| compound | symmetry | case | method | remark | result |
|---|---|---|---|---|---|
| C<sub>11</sub>H<sub>12</sub>N<sub>4</sub> | P-1 | - | r²SCAN+rVV10 shifted to the HSE06 gap | - | refractive index at 589 nm (at 18° from a) 1.54; refractive index at 589 nm (at 45° from b) 1.98; refractive index at 589 nm (at 47° from c) 2.37 |
| CaBi<sub>2</sub>Se<sub>4</sub> (calcium bismuth selenide) | Cmcm | - | r²SCAN+rVV10 | - | hole mass (along c) 0.27 m_e; hole mass (along b) 1.0 m_e; hole mass (along a) 1.9 m_e |
| intermetallic FePd<sub>6</sub>Au | C2/m | - | r²SCAN | - | shear modulus 52 GPa; Young's modulus 143 GPa |
| LaPd<sub>5</sub>Te<sub>2</sub> (lanthanum palladium telluride) | I4/mmm | - | r²SCAN | - | magnetic moment 0.00 μB/atom |
| Sr<sub>3</sub>Pt<sub>4</sub>As<sub>4</sub> (strontium platinum arsenide) | Immm | - | r²SCAN | - | states at Fermi level with spin-orbit coupling 0.31 per eV per atom |
| MgRuTeO<sub>6</sub> | P4<sub>2</sub>nm | - | r²SCAN | - | shear modulus 107 GPa; Young's modulus 272 GPa; Poisson ratio 0.27; density 5.95 g/cm³; hydrostatic bulk modulus 195 GPa; universal anisotropy index 1.3 |
| H-type La<sub>2</sub>Si<sub>2</sub>O<sub>7</sub> | - | La vacancy, site multiplicity 2, Wyckoff letter i, coordinates 0.24, 0.72, 0.35 | r²SCAN with HSE06 band edges | further charges may be stable | unpaired electrons (charge +1) 0.00; unpaired electrons (charge -2) 1; unpaired electrons (charge -3) 0.00 |
| BaThBr<sub>6</sub> (barium thorium bromide) | Pmma | - | r²SCAN+rVV10 | - | band centre from the valence band top (filled shells, Br 4p) -1.74 eV |